Cu2PSn [Pmmn]; DFT (r2SCAN); bulk resistivity times mean free path along the axis where the product is largest: 11.9 ×10⁻¹⁶ Ω m²
glassy Si0.58Al0.24La0.09Ta0.09OxNy (N/(N+O) = 0.27); a learned potential; mass density: 3.637 g/cm3; number density n: 75.359 atoms/nm³; average cation coordination number: 4.422
CsRbCu2S2 [P21/m]; r2SCAN+rVV10; electron effective mass m*: 0.38 mₑ
HSeY [P-6m2]; DFT (r2SCAN); electronic part of the relative permittivity (ε_el): 7.81; ionic permittivity: 5.99; index of refraction: 2.80; birefringence δ: 0.008; below-gap reflectance: 0.224; electronic contribution to the polarizability: 8.29 Å³ per formula unit
Nb2AsP [Imm2]; DFT (PBEsol); DOS within ~0.2 eV of E_F: 0.175 states/eV per atom; mean Fermi velocity ⟨v_F⟩: 3.312 10⁵ m/s; G_VRH: 107.5 GPa; Young's modulus (Voigt–Reuss–Hill average): 271.3 GPa; orientationally averaged unscreened plasma frequency: 1.744 eV; product of resistivity and electron mean free path, averaged over directions: 76.56 10⁻¹⁶ Ω m²
Br8CsCu2Mo [C2/m]; DFT (r2SCAN); mean combined spin moment of each Cu atom and the polarization it induces: 0.61 μ_B; mean combined spin moment of each Mo atom and the polarization it induces: 2.22 μ_B
IrSbTi6 [Pm-3]; DFT (r2SCAN); Ti 3d PDOS per atom integrated over occupied states: 3.0; normalized first moment of the occupied Ti 3d projected density of states about E_F: -1.28 eV; Ir 5d PDOS per atom integrated over occupied states: 7.9; normalized first moment of the occupied Ir 5d projected density of states about E_F: -3.00 eV; Sb 5s PDOS per atom integrated over occupied states: 1.5; normalized first moment of the occupied Sb 5s projected density of states about E_F: -10.73 eV
La2Rh2Au [Cmmm]; DFT (r2SCAN); elastic stiffness C11: 123 GPa; elastic stiffness C12: 56.1 GPa; elastic stiffness C13: 74.8 GPa; elastic stiffness C22: 102 GPa; elastic stiffness C23: 51.5 GPa; elastic stiffness C33: 135 GPa
Ru3Si5Tb2 [Ibam]; DFT (r2SCAN); intraband plasma frequency: 1.60 eV; r.m.s. Fermi speed: 3.43 ×10⁵ m/s; product of resistivity and mean free path: 70.6 ×10⁻¹⁶ Ω m²; lowest Drude plasma frequency: 1.06 eV; ħω_p (max): 2.10 eV; product of resistivity and electron mean free path along the most favourable axis: 45.6 ×10⁻¹⁶ Ω m²
LiSc(OCN)2(OH)2 [Cm]; hybrid DFT (HSE06); static dielectric constant κ: 7.9
Al4Ga2LaNi [P4/mmm]; DFT (r2SCAN); average Bader charge of La: 1.39 e; average Bader charge of Ni: -3.42 e; average Bader charge of Ga: -1.81 e; average Bader charge of Al: 1.41 e
AtCl3 [Cmc21]; r2SCAN+rVV10 shifted to the HSE06 gap; long-wavelength limit of the optical refractive index n_∞: 2.22; electronic part of the relative permittivity (ε_el): 4.92; optical constant n at 589 nm: 2.38; long-wavelength Δn: 0.772; optical birefringence at 589 nm: 0.916; E_onset (direct absorption, α = 1/μm): 2.67 eV
cubic antiperovskite copper palladium nitride, electron transport; r2SCAN + SOC (remark: The undoped crystal's own electrons and holes change the coefficient by 10 μV/K or more up to 10²⁰ per cm³ at 300 K, up to 10²¹ at 600 K and up to 10²¹ at 900 K, and the second set's often at heavier doping and lower temperature too. Those values, of which some even have their sign reversed, hang on the overlap, and on giving electrons and holes the same relaxation time. r2SCAN can close a real gap. HSE06 gives these bands no gap); S (600 K, doping 1e+18 cm⁻³): 2 uV/K; S (600 K, doping 1e+19 cm⁻³): 1 uV/K; S (600 K, doping 1e+20 cm⁻³): -15 uV/K; S (600 K, doping 1e+21 cm⁻³): -88 uV/K
Ag2GaLa8 [C2/m]; DFT (r2SCAN); Ga 4s PDOS per atom integrated over occupied states: 1.2; normalized first moment of the occupied Ga 4s projected density of states about E_F: -5.95 eV; Ga 4p PDOS per atom integrated over occupied states: 2.1; normalized first moment of the occupied Ga 4p projected density of states about E_F: -1.45 eV
Cs2F6RbSc [Fm-3m]; DFT (r2SCAN); F 2p PDOS per atom integrated over occupied states: 5.7; occupied F 2p band centre relative to the VBM: -0.70 eV
AsCuGe2Sb2 [Cm]; SOGGA; DOS within ~0.4 eV of E_F: 0.150 states/eV per atom; energy relative to the composition-weighted average of CuGe2As3 and CuGe2Sb3 in their Imm2 forms: -7.320 meV atom⁻¹